DFT results

Ag2MnGeTe4 (Pmn21) by r2SCAN+rVV10 => ⟨q_Bader⟩(Ag) 0.14 e, ⟨q_Bader⟩(Mn) 0.96 e, ⟨q_Bader⟩(Ge) 0.48 e, ⟨q_Bader⟩(Te) -0.43 e
FeNiP (P-62m) by DFT (r2SCAN) => ⟨q_Bader⟩(Fe) 0.39 e, ⟨q_Bader⟩(Ni) 0.24 e, ⟨q_Bader⟩(P) -0.63 e
SrLa4N5 (Immm) by DFT (r2SCAN) => ⟨q_Bader⟩(Sr) 1.44 e, ⟨q_Bader⟩(La) 1.80 e, ⟨q_Bader⟩(N) -1.73 e
SrHfGe2O7 (C2) by DFT (r2SCAN) => ⟨q_Bader⟩(Sr) 1.66 e, ⟨q_Bader⟩(Hf) 2.78 e, ⟨q_Bader⟩(Ge) 2.49 e, ⟨q_Bader⟩(O) -1.35 e
YSe2Cl2 (C2/m) by r2SCAN+rVV10 => ⟨q_Bader⟩(Y) 2.07 e, ⟨q_Bader⟩(Se) -0.30 e, ⟨q_Bader⟩(Cl) -0.74 e
C17H19MnO2 (P-1) by r2SCAN+rVV10 => ⟨q_Bader⟩(Mn) 1.05 e, ⟨q_Bader⟩(H) 0.02 e, ⟨q_Bader⟩(C) 0.06 e, ⟨q_Bader⟩(O) -1.23 e
K2ZrSi2O7 (P21/c) by DFT (r2SCAN) => ⟨q_Bader⟩(K) 0.87 e, ⟨q_Bader⟩(Zr) 2.78 e, ⟨q_Bader⟩(Si) 3.32 e, ⟨q_Bader⟩(O) -1.59 e
Ca3SnBr8 (R-3m) by r2SCAN+rVV10 => ⟨q_Bader⟩(Ca) 1.56 e, ⟨q_Bader⟩(Sn) 1.17 e, ⟨q_Bader⟩(Br) -0.73 e
La2Pd2Zn3 (C2/m) by DFT (r2SCAN) => ⟨q_Bader⟩(La) 1.35 e, ⟨q_Bader⟩(Pd) -1.08 e, ⟨q_Bader⟩(Zn) -0.18 e
In2SiSeS2 (P-1) by r2SCAN+rVV10 => ⟨q_Bader⟩(In) 0.65 e, ⟨q_Bader⟩(Si) 2.55 e, ⟨q_Bader⟩(Se) -1.15 e, ⟨q_Bader⟩(S) -1.35 e
VMoZn4 (F-43m) by DFT (r2SCAN) => ⟨q_Bader⟩(V) 0.89 e, ⟨q_Bader⟩(Mo) 0.10 e, ⟨q_Bader⟩(Zn) -0.25 e
LiCe(BH4)3Cl (I-43m) by DFT (r2SCAN) => ⟨q_Bader⟩(Li) 0.90 e, ⟨q_Bader⟩(Ce) 2.02 e, ⟨q_Bader⟩(B) 1.77 e, ⟨q_Bader⟩(H) -0.62 e, ⟨q_Bader⟩(Cl) -0.79 e
Sr2MgPtO6 (R-3) by DFT (r2SCAN) => ⟨q_Bader⟩(Sr) 1.64 e, ⟨q_Bader⟩(Mg) 1.77 e, ⟨q_Bader⟩(Pt) 1.97 e, ⟨q_Bader⟩(O) -1.17 e
TiNb2Sn (Ama2) by DFT (r2SCAN) => ⟨q_Bader⟩(Ti) 1.01 e, ⟨q_Bader⟩(Nb) 0.10 e, ⟨q_Bader⟩(Sn) -1.22 e
MgFe4(PO4)4 (P-1) by r2SCAN+U => ⟨q_Bader⟩(Mg) 1.79 e, ⟨q_Bader⟩(Fe) 1.73 e, ⟨q_Bader⟩(P) 3.89 e, ⟨q_Bader⟩(O) -1.52 e
Fe9(PO4)8 (P-1) by r2SCAN+U => ⟨q_Bader⟩(Fe) 1.84 e, ⟨q_Bader⟩(P) 3.88 e, ⟨q_Bader⟩(O) -1.49 e
La5Sn2Ge (Pbam) by DFT (r2SCAN) => ⟨q_Bader⟩(La) 1.19 e, ⟨q_Bader⟩(Sn) -1.98 e, ⟨q_Bader⟩(Ge) -2.01 e
Ba5Ag2AuO (Cmc21) by DFT (r2SCAN) => ⟨q_Bader⟩(Ba) 1.16 e, ⟨q_Bader⟩(Ag) -1.41 e, ⟨q_Bader⟩(Au) -1.52 e, ⟨q_Bader⟩(O) -1.47 e
ordered ZnSe0.5S0.5 (P-4m2) by DFT (r2SCAN) => ⟨q_Bader⟩(Zn) 0.90 e, ⟨q_Bader⟩(Se) -0.84 e, ⟨q_Bader⟩(S) -0.96 e
Y2AgZn7 (P-4m2) by DFT (r2SCAN) => ⟨q_Bader⟩(Y) 1.71 e, ⟨q_Bader⟩(Ag) -0.64 e, ⟨q_Bader⟩(Zn) -0.40 e
ordered CuI0.5Cl0.5 (I-42d) by DFT (r2SCAN) => ⟨q_Bader⟩(Cu) 0.51 e, ⟨q_Bader⟩(I) -0.37 e, ⟨q_Bader⟩(Cl) -0.65 e
Zn4Ga2Al3 (P3m1) by DFT (r2SCAN) => ⟨q_Bader⟩(Zn) -0.14 e, ⟨q_Bader⟩(Ga) -0.17 e, ⟨q_Bader⟩(Al) 0.31 e
Sn2VF6 (C2/c) by r2SCAN+U => ⟨q_Bader⟩(Sn) 1.60 e, ⟨q_Bader⟩(V) 1.64 e, ⟨q_Bader⟩(F) -0.81 e
TiPt2Al2 (Pmmn) by DFT (r2SCAN) => ⟨q_Bader⟩(Ti) 1.58 e, ⟨q_Bader⟩(Pt) -2.71 e, ⟨q_Bader⟩(Al) 1.92 e
LaRhAs (P-6m2) by DFT (r2SCAN) => ⟨q_Bader⟩(La) 1.63 e, ⟨q_Bader⟩(Rh) -0.80 e, ⟨q_Bader⟩(As) -0.83 e
Nb5Mo4Rh (P4/mmm) by DFT (r2SCAN) => ⟨q_Bader⟩(Nb) 0.71 e, ⟨q_Bader⟩(Mo) -0.58 e, ⟨q_Bader⟩(Rh) -1.22 e
Ga3Ge (P4/mmm) by DFT (r2SCAN) => ⟨q_Bader⟩(Ga) 0.06 e, ⟨q_Bader⟩(Ge) -0.17 e
Mn2Pd5Au (Pbam) by DFT (r2SCAN) => ⟨q_Bader⟩(Mn) 0.99 e, ⟨q_Bader⟩(Pd) -0.30 e, ⟨q_Bader⟩(Au) -0.47 e
Pd3Pt2In2 (C2/m) by DFT (r2SCAN) => ⟨q_Bader⟩(Pd) -0.23 e, ⟨q_Bader⟩(Pt) -0.56 e, ⟨q_Bader⟩(In) 0.91 e
MgPtZn2 (Pmmn) by DFT (r2SCAN) => ⟨q_Bader⟩(Mg) 1.62 e, ⟨q_Bader⟩(Pt) -1.70 e, ⟨q_Bader⟩(Zn) 0.04 e
Ni8Pt2Ge (C2/m) by DFT (r2SCAN) => ⟨q_Bader⟩(Ni) 0.11 e, ⟨q_Bader⟩(Pt) -0.54 e, ⟨q_Bader⟩(Ge) 0.18 e
NaPt5Ge2 (Immm) by DFT (r2SCAN) => ⟨q_Bader⟩(Na) 0.84 e, ⟨q_Bader⟩(Pt) -0.45 e, ⟨q_Bader⟩(Ge) 0.71 e